First-principles data

formula  space group  functional  result
YPd₂GeSi  P4/nmm  r²SCAN  zz component of the Y electric-field-gradient tensor in its principal axis system 3.57 ×10²¹ V/m²; EFG asymmetry parameter η at the Y site 0.00; zz component of the Ge electric-field-gradient tensor in its principal axis system -8.44 ×10²¹ V/m²; EFG asymmetry parameter η at the Ge site 0.00; magnitude of the Ge quadrupole coupling constant 40.0 MHz; highest ν_NQR(Ge) 6.67 MHz
Cs2MnGeCl6  Fm-3m  r2SCAN+U+rVV10  zz component of the Cl electric-field-gradient tensor in its principal axis system 11.4 ×10²¹ V/m²; EFG asymmetry parameter η at the Cl site 0.00; magnitude of the Cl quadrupole coupling constant 22.6 MHz; highest ν_NQR(Cl) 11.3 MHz
intermetallic CeNi₂Sn₂  I4/mmm  r²SCAN  zz component of the Ni electric-field-gradient tensor in its principal axis system 0.31 ×10²¹ V/m²; EFG asymmetry parameter η at the Ni site 0.00; magnitude of the Ni quadrupole coupling constant 1.21 MHz; highest ν_NQR(Ni) 0.605 MHz; zz component of the Sn electric-field-gradient tensor in its principal axis system 12.9 ×10²¹ V/m²; EFG asymmetry parameter η at the Sn site 0.00
cadmium indium tin chloride (CdInSnCl₅)  C2/c  r2SCAN+rVV10  zz component of the Cd electric-field-gradient tensor in its principal axis system -4.99 ×10²¹ V/m²; EFG asymmetry parameter η at the Cd site 0.15; zz component of the In electric-field-gradient tensor in its principal axis system 6.40 ×10²¹ V/m²; EFG asymmetry parameter η at the In site 0.38; magnitude of the In quadrupole coupling constant 119 MHz; highest ν_NQR(In) 19.7 MHz
LiNdGeO₄  Pbcn  r²SCAN  zz component of the Li electric-field-gradient tensor in its principal axis system 0.27 ×10²¹ V/m²; EFG asymmetry parameter η at the Li site 0.43; magnitude of the Li quadrupole coupling constant 0.263 MHz; highest ν_NQR(Li) 0.135 MHz; zz component of the Ge electric-field-gradient tensor in its principal axis system -6.37 ×10²¹ V/m²; EFG asymmetry parameter η at the Ge site 0.01
CaBrCl  P2₁/m  r2SCAN+rVV10  zz component of the Ca electric-field-gradient tensor in its principal axis system 1.16 ×10²¹ V/m²; EFG asymmetry parameter η at the Ca site 0.02; magnitude of the Ca quadrupole coupling constant 1.15 MHz; highest ν_NQR(Ca) 0.246 MHz; zz component of the Br electric-field-gradient tensor in its principal axis system -2.72 ×10²¹ V/m²; EFG asymmetry parameter η at the Br site 0.44
intermetallic Ti₅Ta₄W₂  P1̄  r²SCAN  zz component of the W electric-field-gradient tensor in its principal axis system -7.68 ×10²¹ V/m²; EFG asymmetry parameter η at the W site 0.64
MnF₂·2H₂O  C2/m  r2SCAN+U+rVV10  zz component of the Mn electric-field-gradient tensor in its principal axis system 3.15 ×10²¹ V/m²; EFG asymmetry parameter η at the Mn site 0.76; magnitude of the Mn quadrupole coupling constant 25.1 MHz; highest ν_NQR(Mn) 6.92 MHz; zz component of the O electric-field-gradient tensor in its principal axis system -14.7 ×10²¹ V/m²; EFG asymmetry parameter η at the O site 0.64